Computed values

Q: What does r2SCAN+U give for Fe5Mo3O12 (space group R-3) (remark: the magnetic order is undecided)?
A: The total magnetic moment is 0.00 μB/formula unit.

Task: estimate the r2SCAN+rVV10 result for SnI2 (space group P-3m1).
Answer: total magnetic moment 0.00 μB/formula unit

Task: estimate the DFT-PBEsol result for Cs2MnI5Br (space group I4mm) (remark: another spin order may be lower).
Answer: total magnetic moment 3.06 μB/formula unit

Task: estimate the WC result for Fe3GaP (space group Pm-3m) (remark: another spin order may be lower).
Answer: total magnetic moment 5.23 μB/formula unit

Task: estimate the r2SCAN+SOC result for Cr2GeN (space group P63/mmc) (remark: another spin order may be lower).
Answer: total magnetic moment 5.18 μB/formula unit

Task: estimate the r2SCAN+rVV10 result for AgMg2AlTe4 (space group I-42m).
Answer: total magnetic moment 0.00 μB/formula unit

Task: estimate the r2SCAN+rVV10 result for Rb2PbPdBr6 (space group Fm-3m).
Answer: total magnetic moment 0.00 μB/formula unit

Q: What does r2SCAN+rVV10 give for RhSeCl (space group P63mc)?
A: The total magnetic moment is 0.00 μB/formula unit.

Q: What does DFT-r2SCAN give for Ca3V2O8 (space group C2/m)?
A: The total magnetic moment is 0.00 μB/formula unit.

Task: estimate the DFT-r2SCAN result for ZnSnN2 (space group P-4m2).
Answer: total magnetic moment 0.00 μB/formula unit

Task: estimate the BLYP result for calcite-type FeBO3 (space group R-3c).
Answer: total magnetic moment 0.00 μB/formula unit

Q: What does DFT-r2SCAN give for ZnS2O6F2 (space group R-3)?
A: The total magnetic moment is 0.00 μB/formula unit.

Q: What does DFT-r2SCAN give for Li4MgZr3N6 (space group Cm)?
A: The total magnetic moment is 0.00 μB/formula unit.

Q: What does DFT-r2SCAN give for Ca7Mo4O19 (space group C2/m)?
A: The total magnetic moment is 0.00 μB/formula unit.

Task: estimate the DFT-r2SCAN result for CaWO4 (space group I41/a).
Answer: total magnetic moment 0.00 μB/formula unit

Q: What does DFT-r2SCAN give for Ba4CaH4(CN2)3 (space group P4/mbm)?
A: The total magnetic moment is 0.00 μB/formula unit.

Q: What does r2SCAN+rVV10 give for calcium ferrite-type MgAl2O4 (space group Pnma)?
A: The total magnetic moment is 0.00 μB/formula unit.

Q: What does DFT-r2SCAN give for ScTaGe (space group P4/nmm)?
A: The total magnetic moment is 0.57 μB/formula unit.

Task: estimate the DFT-r2SCAN result for Li8RhO6 (space group R-3).
Answer: total magnetic moment 0.00 μB/formula unit

Q: What does DFT-r2SCAN give for Cr2RhIr (space group Cmmm)?
A: The total magnetic moment is 0.00 μB/formula unit.

Q: What does r2SCAN+rVV10 give for NiCoMoS4 (space group P-4m2)?
A: The total magnetic moment is 0.04 μB/formula unit.

Task: estimate the r2SCAN+rVV10 result for BaInSe2Br (space group C2221).
Answer: total magnetic moment 0.00 μB/formula unit

Q: What does revTPSS give for HfTi7N8 (space group Fm-3m)?
A: The total magnetic moment is 0.00 μB/formula unit.

Q: What does DFT-r2SCAN give for Mn6O5F7 (space group C2) (remark: other calculations of this phase find no net moment)?
A: The total magnetic moment is 24.98 μB/formula unit.

Task: estimate the AM05 result for MnPd (space group R-3m) (remark: not the ground state).
Answer: total magnetic moment 4.27 μB/formula unit

Q: What does DFT-r2SCAN give for K2SrZn3F12 (space group R-3m)?
A: The total magnetic moment is 2.00 μB/formula unit.

Q: What does PBE+U give for Ba2Eu3Ge7 (space group P-62m)?
A: The total magnetic moment is 0.00 μB/formula unit.

Q: What does DFT-PBEsol give for LiNbGa2 (space group P4/mmm)?
A: The total magnetic moment is 0.00 μB/formula unit.

Task: estimate the DFT-r2SCAN result for Li4Y3Si4 (space group Immm).
Answer: total magnetic moment 0.00 μB/formula unit

Q: What does DFT-r2SCAN give for RbGeF3 (space group R3m)?
A: The total magnetic moment is 0.00 μB/formula unit.

Q: What does DFT-r2SCAN give for Hf2InGa2 (space group P4/mbm)?
A: The total magnetic moment is 0.00 μB/formula unit.

Task: estimate the r2SCAN+U+rVV10 result for Ca5Mg4V6O24 (space group I4122).
Answer: total magnetic moment 0.00 μB/formula unit